Within r2SCAN+U, monoclinic PbFe₂As₂O₁₀H₂ (space group C2/m, #12) is found to have a lead electric field gradient (Vzz) of -12.3 ×10²¹ V/m², a Pb-site field-gradient asymmetry parameter of 0.30, an iron electric field gradient (Vzz) of -8.78 ×10²¹ V/m², a Fe-site field-gradient asymmetry parameter of 0.78, a hydrogen electric field gradient (Vzz) of 3.53 ×10²¹ V/m² and a H-site field-gradient asymmetry parameter of 0.06.
Within r²SCAN, trigonal PtKTeO₆ (space group P312, #149) is found to have an oxygen electric field gradient (Vzz) of -13.5 ×10²¹ V/m², an O-site field-gradient asymmetry parameter of 0.70, a magnitude of e²qQ/h at the O site of 8.33 MHz and a maximum oxygen nuclear quadrupole resonance (NQR) frequency of 2.32 MHz.
GaTeCl (space group Pnnm) was studied in r2SCAN+rVV10, where its chlorine electric field gradient (Vzz) equals 17.1 ×10²¹ V/m², its Cl-site field-gradient asymmetry parameter equals 0.00, its magnitude of e²qQ/h at the Cl site equals 33.9 MHz and its maximum chlorine nuclear quadrupole resonance (NQR) frequency equals 16.9 MHz.
monoclinic PuAg₃I₂Cl₆ (space group C2/m, #12) was studied in r2SCAN+U, where its iodine electric field gradient (Vzz) equals -44.7 ×10²¹ V/m², its I-site field-gradient asymmetry parameter equals 0.42, its magnitude of e²qQ/h at the I site equals 744 MHz and its maximum iodine nuclear quadrupole resonance (NQR) frequency equals 216 MHz.
tetragonal SnCu₄Sr₂As₃ (space group P4̄m2, #115) was studied in r²SCAN, where its strontium electric field gradient (Vzz) equals 2.20 ×10²¹ V/m², its Sr-site field-gradient asymmetry parameter equals 0.68, its magnitude of e²qQ/h at the Sr site equals 16.2 MHz, its maximum strontium nuclear quadrupole resonance (NQR) frequency equals 2.60 MHz, its tin electric field gradient (Vzz) equals -27.1 ×10²¹ V/m² and its Sn-site field-gradient asymmetry parameter equals 0.00.
Within r2SCAN+rVV10, orthorhombic MnBeCsSe₃ (space group Cmcm, #63) is found to have a cesium electric field gradient (Vzz) of 9.80 ×10²¹ V/m², a Cs-site field-gradient asymmetry parameter of 0.86, a magnitude of e²qQ/h at the Cs site of 0.813 MHz, a maximum cesium nuclear quadrupole resonance (NQR) frequency of 0.160 MHz, a beryllium electric field gradient (Vzz) of -0.15 ×10²¹ V/m² and a Be-site field-gradient asymmetry parameter of 0.22.
Within r²SCAN, La3BiO4Cl4 (space group Amm2) is found to have a bismuth electric field gradient (Vzz) of 17.0 ×10²¹ V/m², a Bi-site field-gradient asymmetry parameter of 0.98, a magnitude of e²qQ/h at the Bi site of 173 MHz and a maximum bismuth nuclear quadrupole resonance (NQR) frequency of 26.5 MHz.
Within r²SCAN, rhombohedral AuZrHfC (space group R3m, #160) is found to have a hafnium electric field gradient (Vzz) of 5.71 ×10²¹ V/m², a Hf-site field-gradient asymmetry parameter of 0.00, a magnitude of e²qQ/h at the Hf site of 465 MHz, a maximum hafnium nuclear quadrupole resonance (NQR) frequency of 99.7 MHz and a Zr-site field-gradient asymmetry parameter of 0.00.
Within r²SCAN, monoclinic Ag₅S₂F (space group Cm, #8) is found to have a sulfur electric field gradient (Vzz) of 8.95 ×10²¹ V/m², a S-site field-gradient asymmetry parameter of 0.30, a magnitude of e²qQ/h at the S site of 15.0 MHz, a maximum sulfur nuclear quadrupole resonance (NQR) frequency of 7.62 MHz, a fluorine electric field gradient (Vzz) of 5.94 ×10²¹ V/m² and a F-site field-gradient asymmetry parameter of 0.82.
orthorhombic Nb₃HfC₄ (space group Cmmm, #65) was studied in r²SCAN, where its hafnium electric field gradient (Vzz) equals -2.26 ×10²¹ V/m², its Hf-site field-gradient asymmetry parameter equals 0.03, its magnitude of e²qQ/h at the Hf site equals 184 MHz and its maximum hafnium nuclear quadrupole resonance (NQR) frequency equals 39.5 MHz.
Within r²SCAN, YCuBC (space group P4/nmm) is found to have an yttrium electric field gradient (Vzz) of 3.23 ×10²¹ V/m², an Y-site field-gradient asymmetry parameter of 0.00, a copper electric field gradient (Vzz) of 0.68 ×10²¹ V/m², a Cu-site field-gradient asymmetry parameter of 0.00, a magnitude of e²qQ/h at the Cu site of 3.64 MHz and a maximum copper nuclear quadrupole resonance (NQR) frequency of 1.82 MHz.
Within r²SCAN, tetragonal ZnNi₄Th₂Si₃ (space group P4̄m2, #115) is found to have a thorium electric field gradient (Vzz) of 11.5 ×10²¹ V/m², a Th-site field-gradient asymmetry parameter of 1, a magnitude of e²qQ/h at the Th site of 868 MHz, a maximum thorium nuclear quadrupole resonance (NQR) frequency of 230 MHz, a zinc electric field gradient (Vzz) of 1.82 ×10²¹ V/m² and a Zn-site field-gradient asymmetry parameter of 0.00.